With r2SCAN, we obtain for Sc₅Sb₄S in #139 a CIELAB lightness L* of 71, a CIE a* of 0.00, a b* (CIELAB color) of 1 and a C* of 1.

With r2SCAN, we obtain for Mg9In2Bi in P4/mmm a CIELAB lightness L* of 91, a CIE a* of -1, a b* (CIELAB color) of 0.00 and a C* of 1.

Calculations on Ti₂Ni₉Ga in #123 with r2SCAN yield a CIELAB lightness L* of 85, a CIE a* of 1, a b* (CIELAB color) of 1 and a C* of 2.

With r2SCAN, we obtain for Ba₂ZnIn₄Ga₃ in #115 a CIELAB lightness L* of 82, a CIE a* of 0.00, a b* (CIELAB color) of -3 and a C* of 3.

With r2SCAN, we obtain for YCoAl11 in C2/m a CIELAB lightness L* of 87, a CIE a* of 1, a b* (CIELAB color) of 0.00 and a C* of 1.

With r2SCAN, we obtain for Sc₃AgGa₂ in #123 a CIELAB lightness L* of 79, a CIE a* of 1, a b* (CIELAB color) of 5 and a C* of 5.

With r2SCAN, we obtain for La₂MgCoZn in #123 a CIELAB lightness L* of 79, a CIE a* of 3, a b* (CIELAB color) of 3 and a C* of 4.

Calculations on MgPdRh2O6 in Cmmm with r2SCAN yield a CIELAB lightness L* of 60, a CIE a* of -4, a b* (CIELAB color) of -7 and a C* of 8.

With r2SCAN, we obtain for Cs₃Cu₈Se₆ in #12 a CIELAB lightness L* of 58, a CIE a* of -3, a b* (CIELAB color) of 2 and a C* of 3.

Calculations on CaAl in Cmcm with r2SCAN yield a CIELAB lightness L* of 80, a CIE a* of 1, a b* (CIELAB color) of 3 and a C* of 3.

With r2SCAN+rVV10, we obtain for Ba₃Ge₂N₂ in #11 a CIELAB lightness L* of 64, a CIE a* of -1, a b* (CIELAB color) of 3 and a C* of 3.

Calculations on Ag8GaAl2 in C2/m with r2SCAN yield a CIELAB lightness L* of 87, a CIE a* of 3, a b* (CIELAB color) of 3 and a C* of 4.

Calculations on CeFeSi-type TbTiGe with r2SCAN yield a CIELAB lightness L* of 74, a CIE a* of 2, a b* (CIELAB color) of -3 and a C* of 4.

With r2SCAN+rVV10, we obtain for ZnTe in #63 a CIELAB lightness L* of 67, a CIE a* of -1, a b* (CIELAB color) of -5 and a C* of 5.

Calculations on HfTaCr4 in F-43m with r2SCAN yield a CIELAB lightness L* of 85, a CIE a* of -1, a b* (CIELAB color) of 2 and a C* of 2.

Calculations on SrRhGe in P213 with r2SCAN yield a CIELAB lightness L* of 78, a CIE a* of -1, a b* (CIELAB color) of 1 and a C* of 2.

With r2SCAN, we obtain for VMo₅B₄ in #83 a CIELAB lightness L* of 79, a CIE a* of 2, a b* (CIELAB color) of 3 and a C* of 3.

With r2SCAN+rVV10, we obtain for La4PTeS2 in P2/m a CIELAB lightness L* of 46, a CIE a* of -7, a b* (CIELAB color) of -15 and a C* of 16.

With r2SCAN, we obtain for Y₈C₃Se₃S in #166 a CIELAB lightness L* of 63, a CIE a* of 1, a b* (CIELAB color) of 4 and a C* of 4.

With r2SCAN, we obtain for Y₂Pd₃Au₂ in #12 a CIELAB lightness L* of 73, a CIE a* of 2, a b* (CIELAB color) of 4 and a C* of 4.

With r2SCAN, we obtain for Pd9Ga2Sn in P4/mmm a CIELAB lightness L* of 85, a CIE a* of 0.00, a b* (CIELAB color) of 3 and a C* of 3.

With r2SCAN, we obtain for TiWP in #189 a CIELAB lightness L* of 81, a CIE a* of -3, a b* (CIELAB color) of 4 and a C* of 5.

Calculations on Ba2Pd3CuGa4 in P-4m2 with r2SCAN yield a CIELAB lightness L* of 87, a CIE a* of -7, a b* (CIELAB color) of 13 and a C* of 15.

With r2SCAN, we obtain for HfPd₆Bi in #123 a CIELAB lightness L* of 81, a CIE a* of -5, a b* (CIELAB color) of 1 and a C* of 5.

With r2SCAN, we obtain for Nd₂Zn₁₅Ge₂ in #166 a CIELAB lightness L* of 83, a CIE a* of -1, a b* (CIELAB color) of -4 and a C* of 4.

With r2SCAN, we obtain for AgZn2MnS4 in I-42m a CIELAB lightness L* of 43, a CIE a* of -1, a b* (CIELAB color) of -14 and a C* of 14.

With r2SCAN, we obtain for Ti2VAlC in P4/mmm a CIELAB lightness L* of 78, a CIE a* of -3, a b* (CIELAB color) of -1 and a C* of 4.

Calculations on Ta4Ru5Ga in P4/mmm with r2SCAN yield a CIELAB lightness L* of 77, a CIE a* of 0.00, a b* (CIELAB color) of -3 and a C* of 3.

With r2SCAN, we obtain for Sc₆Ni₅ in #71 a CIELAB lightness L* of 68, a CIE a* of 3, a b* (CIELAB color) of 0.00 and a C* of 3.

Calculations on Ni₉InGa₂ in #123 with r2SCAN yield a CIELAB lightness L* of 86, a CIE a* of -4, a b* (CIELAB color) of 9 and a C* of 10.

Calculations on Zr2Rh2Ga in Immm with r2SCAN yield a CIELAB lightness L* of 74, a CIE a* of 7, a b* (CIELAB color) of 1 and a C* of 7.

Calculations on ZnIn₁₂Bi₃ in #123 with r2SCAN yield a CIELAB lightness L* of 92, a CIE a* of 0.00, a b* (CIELAB color) of -1 and a C* of 1.